First-principles data

DFT (PBEsol) predicts that BeHgSn2As4 in I-42m has a unit cell volume of 395.0 Å³, a number of formula units Z of 2 and a volume per atom of 24.69 Å³.
MACE-MPA-0 (machine-learned potential) predicts that ZrAgPdSn in F-43m has a volume of the unit cell (Z = 4) of 303.0 Å³.
HSE06 hybrid DFT gives tetragonal CaPb4Se4Te in I4/m a cell volume V (20 atoms) of 599.1 Å³.
DFT-LDA predicts that hexagonal CrMoU4 in P6/mmm has a volume of the conventional unit cell (Z = 1) of 99.12 Å³.
r2SCAN meta-GGA predicts that thiospinel CoRh2S4 has a cell volume V (Z = 8) of 948.6 Å³ and a volume per atom of 16.94 Å³.
DFT (PBEsol) gives scheelite CaO4W a unit cell volume of 308.3 Å³, a number of atoms in the cell of 24 and a volume per atom of 12.84 Å³.
DFT (PBEsol) predicts that cubic Ba2O6PtZr in Fm-3m has a unit cell volume (Z = 4) of 543.5 Å³ and a volume per atom of 13.59 Å³.
r2SCAN meta-GGA predicts that tetragonal AcO4V in I41/a has a unit cell volume (24 atoms) of 346.8 Å³.
SevenNet-0 (machine-learned potential) predicts that Ca2NBr in R-3m has a volume of the unit cell (hexagonal axes, Z = 3) of 249.2 Å³.
r2SCAN meta-GGA predicts that rhombohedral Nb4Si5W in R-3m has a volume of the unit cell (hexagonal axes) of 500.2 Å³ and a number of formula units Z of 3.
r²SCAN+rVV10 predicts that monoclinic La2MgPtSe5 in P21/c has a unit-cell volume of 910.4 Å³ and a number of formula units Z of 4.
vdW-DF2 predicts that ZnCN2 in R-3m has a conventional cell volume (hexagonal axes) of 139.0 Å³ and a number of atoms in the cell of 12.
HSE06 hybrid DFT gives tetragonal GeSSc in P4/nmm a unit-cell volume of 108.5 Å³, a number of atoms in the cell of 6 and a volume per atom of 18.08 Å³.
r2SCAN meta-GGA predicts that B2 CuGd has a volume of the unit cell (Z = 1) of 42.31 Å³.
LAK gives cubic In2Ir in Fm-3m a cell volume V (Z = 4) of 269.4 Å³ and a volume per atom of 22.45 Å³.
LAK predicts that tetragonal CdMg2O4Zn in I-4 has a unit-cell volume (16 atoms) of 210.0 Å³ and a volume per atom of 13.13 Å³.
PET-OMat-S (machine-learned potential) predicts that rhombohedral Al2AsSb in R3m has a volume of the conventional unit cell (hexagonal axes) of 321.8 Å³ and a number of atoms in the cell of 12.
r2SCAN meta-GGA gives cubic CsF6Ga2 in Fd-3m a unit cell volume (Z = 8) of 1166 Å³.
PET-MAD-S 1.6 (machine-learned potential) predicts that B1 CaO has a cell volume V of 110.5 Å³ and a number of formula units Z of 4.
PET-MAD-S 1.6 (machine-learned potential) gives Ir2GeSi in P21 a unit cell volume of 112.2 Å³ and a number of formula units Z of 2.
HSE06 hybrid DFT predicts that monoclinic KN3Si2 in C2/c has a unit cell volume of 291.6 Å³, a number of formula units Z of 4 and a volume per atom of 12.15 Å³.
r²SCAN+rVV10 gives CuSnBi in I4mm a volume of the unit cell of 138.3 Å³ and a number of formula units Z of 2.
DFT (PBEsol) gives VCoSi in P-62m a cell volume of 105.3 Å³ and a number of formula units Z of 3.
PET-OMAD-S (machine-learned potential) predicts that orthorhombic IrRh3 in Pmmm has a unit cell volume of 54.50 Å³, a number of atoms in the cell of 4 and a volume per atom of 13.63 Å³.